Calculated properties

Within r²SCAN, MnNi$_2$Cu (I$\bar{4}$m2, tetragonal) is found to have a formation energy of -0.10 eV per atom.

The (10$\bar{1}$0) surface plane of ordered Hf$_{0.25}$Zr$_{0.75}$N (P$\bar{3}$m1, trigonal) was studied in r²SCAN, where its surface energy equals 2.14 J/m².

Zr$_3$Au$_2$Zn (P4/mmm, tetragonal) was studied in r²SCAN, where its plasma frequency equals 3.20 eV, its rms Fermi velocity equals 3.44 ×10⁵ m/s, its resistivity times mean free path equals 18.0 ×10⁻¹⁶ Ω m², its lowest plasma frequency equals 1.39 eV, its highest plasma frequency equals 3.80 eV and its resistivity times mean free path along best axis equals 12.9 ×10⁻¹⁶ Ω m².

Within r²SCAN, the (10$\bar{1}$7) surface plane of CaLa$_3$Rh$_8$ (R3m, rhombohedral) is found to have a surface energy of 1.61 J/m².

Ni$_4$Ga$_3$ (R$\bar{3}$, rhombohedral) was studied in r²SCAN, where its unscreened plasma energy of free electrons equals 4.94 eV, its least unscreened plasma energy over polarisations equals 4.52 eV, its lowest plasmon equals 17.29 eV, its plasmonic quality −ε1/ε2 at 633 nm equals 0.36, its sunlight absorbed by an opaque piece equals 39 % and its daylight through a 10 nm film equals 40 %.

Within r²SCAN, from the optical spectrum, ordered LiIn$_{0.5}$Al$_{0.5}$ (Pmma, orthorhombic) is found to have a plasma energy of the free electrons of 2.51 eV.

Within r²SCAN, LiCdRuF$_6$ (P$\bar{3}$1c, trigonal) is found to have a formation energy of -2.36 eV per atom.

Within HSE06, LiVF4 (P2/c) is found to have a sizes of the largest moments within atomic spheres (V) of 1.50 μB.

RbCoAsCl6 (C2) was studied in r²SCAN+U+rVV10 shifted to the HSE06 gap, where its refractive index at 589 nm (along c) equals 1.92, its refractive index at 589 nm (along a) equals 1.97 and its refractive index at 589 nm (along b) equals 1.97.

ZnIn$_2$SnP$_4$ (I$\bar{4}$2m, tetragonal) was studied in r²SCAN, where its lowest optical phonon at the zone centre (negative if imaginary) equals 76.84 cm⁻¹, its mean lattice thermal conductivity at 300 K equals 38.29 W/(m K), its lattice thermal conductivity across the c axis at 300 K equals 38.08 W/(m K), its lattice thermal conductivity along the c axis at 300 K equals 38.71 W/(m K) and its mean lattice thermal conductivity at 300 K with a single isotope of each element equals 41.05 W/(m K).

Within r²SCAN + spin-orbit coupling, holes in Y$_2$AgP$_2$O (C2/m, monoclinic) (remark: The undoped crystal's own electrons and holes change the coefficient by 10 μV/K or more up to 10¹⁹ per cm³ at 300 K, up to 10²⁰ at 600 K and up to 10²⁰ at 900 K, and the second set's often at heavier doping and lower temperature too. Those values, of which some even have their sign reversed, hang on the gap, and on giving electrons and holes the same relaxation time. r2SCAN usually makes a gap too narrow. HSE06 gives these bands a gap of 0.35 eV) is found to have a highest power factor over relaxation time (300 K) of 11 ×10¹⁰ W/(m K² s), a highest power factor over relaxation time (600 K) of 23 ×10¹⁰ W/(m K² s) and a highest power factor over relaxation time (900 K) of 35 ×10¹⁰ W/(m K² s).

Within the free ion's multiplets, PrSbTe (P4/nmm, tetragonal) is found to have a free f ion's effective moment at 300 K of 3.6 μB.